Calculated properties

Formula	Space group	Method	Result
Cs₂AgBiCl₆ double perovskite	Fm3̄m, #225	r²SCAN+SOC	cell volume (40 atoms) 1263 Å³
Li₃Ti₂Zn₃	P4mm, #99	PBE	volume of the unit cell (Z = 1) 128.5 Å³
baddeleyite-type HfO₂	-	PET-MAD-S 1.6 (machine-learned potential)	unit cell volume 138.8 Å³; number of atoms in the cell 12; volume per atom 11.57 Å³
alpha-ZrSi	Pnma, #62	PET-OMAD-S (machine-learned potential)	volume of the unit cell 138.3 Å³; number of atoms in the cell 8
CuAgS	C2/m, #12	HSE06+D3(BJ)	conventional cell volume (Z = 4) 187.4 Å³
Ta2Mo9	C2/m	PET-OMat-S (machine-learned potential)	volume of the unit cell (22 atoms) 355.9 Å³
PbSiS4	I-4	PBEsol	volume of the unit cell (12 atoms) 306.3 Å³
SbCoF6	R-3	r2SCAN	unit cell volume (hexagonal axes) 343.4 Å³; number of atoms in the cell 24; volume per atom 14.31 Å³
1T-SnS₂	-	r2SCAN	unit cell volume (Z = 1) 73.32 Å³
La₃GaO	Pm3̄m, #221	PET-OMAD-S (machine-learned potential)	unit cell volume 123.2 Å³; number of formula units Z 1; volume per atom 24.63 Å³
Ag₁₂CuAu	Cmmm, #65	EAM (force field)	unit cell volume 468.6 Å³; number of formula units Z 2; volume per atom 16.74 Å³
Li₂CrTe₂	P4̄m2, #115	PET-OMat-S (machine-learned potential)	volume of the unit cell (5 atoms) 133.0 Å³
FeZrCl6	P-31c	r²SCAN+rVV10	conventional cell volume 391.8 Å³; number of formula units Z 2
Ti₇WRu₆	R3̄, #148	r2SCAN	volume of the conventional unit cell (hexagonal axes) 612.8 Å³; number of atoms in the cell 42; volume per atom 14.59 Å³
Nb₃Rh₂Cu₂Al	Pmm2, #25	PBEsol	conventional cell volume 118.3 Å³; number of atoms in the cell 8; volume per atom 14.79 Å³
BaAgZn2Ga	Imm2	HSE06	volume of the conventional unit cell (Z = 2) 233.2 Å³; volume per atom 23.32 Å³